First-principles data

Q: What does r²SCAN+rVV10 give for a film of NbAs(001) on HfMo2(100)?
A: The shortest interfacial contact distance is 2.63 Å and the Φ(NbAs) − Φ(HfMo2) is 0.529 eV.

Task: estimate the r²SCAN+rVV10 result for a film of Co2MnSi(111) on rhombohedral Al2O3(0001).
Answer: shortest interfacial contact distance 2.17 Å and interfacial dipole 1.52 eV

Task: estimate the r²SCAN+rVV10 result for Pm-3m RuAl(110) on F-43m TiPtSn(110).
Answer: shortest interfacial contact distance 2.43 Å and interfacial dipole 0.215 eV

Q: What does r²SCAN+rVV10 give for a film of NiB(010) on MgO(100)?
A: The shortest interfacial contact distance is 2.16 Å and the interfacial dipole is 2.23 eV.

Q: What does r²SCAN+rVV10 give for a film of Pd4Se(001) on Cu2ZnSnS4(100)?
A: The shortest interfacial contact distance is 2.27 Å.

Task: estimate the r²SCAN+rVV10 result for a film of Ag(111) on GdGaO3(100).
Answer: shortest interfacial contact distance 2.30 Å and interfacial dipole 0.653 eV

Task: estimate the r²SCAN+rVV10 result for P6/mmm ThIr5(10-10) on F-43m GaAs(110).
Answer: shortest interfacial contact distance 2.40 Å and interfacial dipole -1.14 eV

Task: estimate the r²SCAN+rVV10 result for a film of MgGeP2(001) on SrTiO3(100), coincidence cell 2.
Answer: shortest interfacial contact distance 1.69 Å

Q: What does r²SCAN+rVV10 give for a film of CrI3(0001) on Si(111)?
A: The shortest interfacial contact distance is 3.65 Å.

Task: estimate the r²SCAN+rVV10 result for a film of Al(100) on NiO(100).
Answer: shortest interfacial contact distance 1.86 Å and interfacial dipole 1.15 eV

Task: estimate the r²SCAN+rVV10 result for a film of Be(0001) on PdSb2(111).
Answer: shortest interfacial contact distance 2.28 Å

Q: What does r²SCAN+rVV10 give for a film of LiPd(10-10) on TiAl3(001), coincidence cell 4?
A: The shortest interfacial contact distance is 2.44 Å.

Task: estimate the r²SCAN+rVV10 result for a film of Ti3Se4(10-10) on CaO(100).
Answer: shortest interfacial contact distance 1.91 Å

Q: What does r²SCAN+rVV10 give for a film of Sb2Te(0001) on AlNbO4(001)?
A: The shortest interfacial contact distance is 3.43 Å and the interfacial dipole is 0.01 eV.

Task: estimate the r²SCAN+rVV10 result for a film of Pt(110) on PbPo(110), coincidence cell 2.
Answer: shortest interfacial contact distance 2.68 Å and interfacial dipole 1.46 eV

Task: estimate the r²SCAN+rVV10 result for Fd-3m YNi2(111) on P-3m1 BaMg2Sb2(0001).
Answer: shortest interfacial contact distance 2.48 Å and interfacial dipole 0.40 eV

Q: What does r²SCAN+rVV10 give for a film of ZrMo2(111) on Bi2Se3(0001)?
A: The shortest interfacial contact distance is 2.48 Å and the interfacial dipole is -0.32 eV.

Q: What does r²SCAN+rVV10 give for a film of HoTl(110) on Ba2OTe(001)?
A: The shortest interfacial contact distance is 3.12 Å and the interfacial dipole is 1.29 eV.

Task: estimate the r²SCAN+rVV10 result for a film of HfB2(0001) on GeSb2Te4(0001).
Answer: shortest interfacial contact distance 2.72 Å and interfacial dipole 0.386 eV

Q: What does r²SCAN+rVV10 give for a film of HfSiO4(101) on cubic C(100)?
A: The shortest interfacial contact distance is 1.43 Å and the interfacial dipole is -2.34 eV.

Q: What does r²SCAN+rVV10 give for a film of CoGa(110) on GaP(110)?
A: The shortest interfacial contact distance is 2.17 Å and the interfacial dipole is 0.38 eV.

Q: What does r²SCAN+rVV10 give for a film of ZnTe(100) on Ba2BiSbO6(01-12), coincidence cell 3?
A: The shortest interfacial contact distance is 1.89 Å.

Q: What does r²SCAN+rVV10 give for a film of HfB2(11-20) on Cu2ZnGeSe4(001)?
A: The shortest interfacial contact distance is 2.09 Å and the interfacial dipole is -0.16 eV.

Task: estimate the r²SCAN+rVV10 result for a film of AuSn(0001) on AlSb(111)B.
Answer: shortest interfacial contact distance 2.50 Å